Simulation summary

Q: What does HSE06 with spin–orbit coupling give for p-type transport in MgSn2F6 (No. 14)?
A: The S at carrier concentration 1e+18 cm⁻³ and T = 300 K is 732 μV/K, the S at carrier concentration 1e+19 cm⁻³ and T = 300 K is 534 μV/K, the S at carrier concentration 1e+20 cm⁻³ and T = 300 K is 338 μV/K and the S at carrier concentration 1e+21 cm⁻³ and T = 300 K is 158 μV/K.

Q: What does HSE06 with spin–orbit coupling give for electrons in AlRhF6 (R-3)?
A: The S at carrier concentration 1e+18 cm⁻³ and T = 300 K is -771 μV/K, the S at carrier concentration 1e+19 cm⁻³ and T = 300 K is -573 μV/K, the S at carrier concentration 1e+20 cm⁻³ and T = 300 K is -375 μV/K and the S at carrier concentration 1e+21 cm⁻³ and T = 300 K is -184 μV/K.

Q: What does r2SCAN with spin–orbit coupling give for p-type transport in Zr2N2Se (No. 194) (remark: The undoped crystal's own electrons and holes change the coefficient by 10 μV/K or more up to 10¹⁸ per cm³ at 600 K and up to 10¹⁹ at 900 K, and the second set's often at heavier doping and lower temperature too. Those values hang on the gap, and on giving electrons and holes the same relaxation time. r2SCAN usually makes a gap too narrow)?
A: The S at carrier concentration 1e+18 cm⁻³ and T = 300 K is 411 μV/K, the S at carrier concentration 1e+19 cm⁻³ and T = 300 K is 224 μV/K, the S at carrier concentration 1e+20 cm⁻³ and T = 300 K is 98 μV/K and the S at carrier concentration 1e+21 cm⁻³ and T = 300 K is 38 μV/K.

Task: estimate the HSE06 with spin–orbit coupling result for electrons in ZrCuSiAs (P4/nmm).
Answer: S at carrier concentration 1e+21 cm⁻³ and T = 300 K -2 μV/K